Calculated properties

We ran r2SCAN+rVV10 on Zn2(OH)4·5H2O (P1) and found that its total spin moment per formula unit is 0.00 μB.